Calculated properties

| crystal | space group | theory | result |
|---|---|---|---|
| La2PaPuN6 | P21/c | r2SCAN meta-GGA | volume of the unit cell 303.4 Å³; number of atoms in the cell 20 |
| MnP-type PdGe | Pnma | DFT (PBE) | volume of the unit cell (Z = 4) 132.7 Å³; volume per atom 16.59 Å³ |
| TiO2 | P42/nmc | SevenNet-l3i5 (machine-learned potential) | volume of the unit cell 60.91 Å³; number of atoms in the cell 6; volume per atom 10.15 Å³ |
| Ni3Co2Fe | C2/m | MACE-MPA-0 (machine-learned potential) | volume of the unit cell (12 atoms) 133.6 Å³; volume per atom 11.13 Å³ |
| TiZrZn2O6 | C2/m | PW91 | volume of the unit cell 256.3 Å³; number of formula units Z 2 |
| CoGe2 | Fm-3m | r2SCAN meta-GGA | volume of the unit cell 175.7 Å³; number of atoms in the cell 12 |
| ZnCu2Au | P4/mmm | r2SCAN+SOC | volume of the unit cell (Z = 1) 53.86 Å³ |
| BeAl5C2N3 | R3m | r2SCAN+rVV10 | volume of the unit cell (hexagonal axes) 337.6 Å³; number of formula units Z 3 |
| IrCo7As16O48 | C2/m | r2SCAN+U | volume of the unit cell (144 atoms) 1440 Å³; volume per atom 10.00 Å³ |
| TiCdSeO6 | P312 | r2SCAN+rVV10 | volume of the unit cell 102.6 Å³; number of atoms in the cell 9; volume per atom 11.40 Å³ |
| MgGd2Si2 | P4/mbm | r2SCAN meta-GGA | volume of the unit cell 223.1 Å³; number of atoms in the cell 10 |
| Si5TeO12 | C2 | r2SCAN meta-GGA | volume of the unit cell (Z = 2) 503.6 Å³ |
| Zr4MoPd3 | P4/mmm | r2SCAN meta-GGA | volume of the unit cell (8 atoms) 148.6 Å³ |
| Y3Te2S | P-3m1 | r2SCAN+rVV10 | volume of the unit cell 156.7 Å³; number of formula units Z 1 |
| CaPdO3 | Imma | r2SCAN meta-GGA | volume of the unit cell (20 atoms) 231.4 Å³ |
| ZrAuGa | P-6m2 | DFT (PBEsol) | volume of the unit cell 108.4 Å³; number of formula units Z 2 |
| MnFe4Al3 | P4/mmm | r2SCAN meta-GGA | volume of the unit cell 102.6 Å³; number of formula units Z 1 |
| Lu5Cu4Al | P4/mmm | r2SCAN meta-GGA | volume of the unit cell 195.6 Å³; number of atoms in the cell 10 |
| SnHfO4 | P21/m | DFT (PBEsol) | volume of the unit cell 138.5 Å³; number of atoms in the cell 12 |
| CsK3S2 | Ibam | MACE-MPA-0 (machine-learned potential) | volume of the unit cell (24 atoms) 905.9 Å³; volume per atom 37.75 Å³ |
| A15 PdV3 | - | MEAM (force field) | volume of the unit cell (Z = 2) 114.5 Å³ |
| V2Mg2O7 | C2/m | r2SCAN+U | volume of the unit cell 264.9 Å³; number of formula units Z 2 |
| ordered In0.25Ga0.75P0.5Sb0.5 | C2 | MACE-MPA-0 (machine-learned potential) | volume of the unit cell (16 atoms) 418.4 Å³ |
| FeLiO6Cl | P312 | TM | volume of the unit cell (Z = 1) 85.90 Å³ |
| Hf2TiNbGa2 | P42/mmc | r2SCAN meta-GGA | volume of the unit cell (Z = 2) 217.8 Å³ |
| Cu2NiSn | P4/mmm | DFT (PBEsol) | volume of the unit cell (Z = 1) 53.07 Å³; volume per atom 13.27 Å³ |
| LiF | - | DFT-LDA | volume of the unit cell (8 atoms) 59.85 Å³ |
| GaInZn3O6 | R3m | MACE-MPA-0+D3(BJ) (machine-learned potential) | volume of the unit cell (hexagonal axes, 33 atoms) 410.4 Å³ |
| 1T-TiS2 | - | r2SCAN+D3(BJ) | volume of the unit cell (Z = 1) 57.16 Å³ |
| Ga8InCd16Ag7S32 | Cm | r2SCANh | volume of the unit cell (Z = 2) 3026 Å³ |
| Ti2HfTe4Se2 | C2/c | rev-vdW-DF2 | volume of the unit cell (Z = 4) 940.8 Å³; volume per atom 26.13 Å³ |
| InSc4C2S | P-6m2 | r2SCAN meta-GGA | volume of the unit cell (Z = 1) 136.3 Å³ |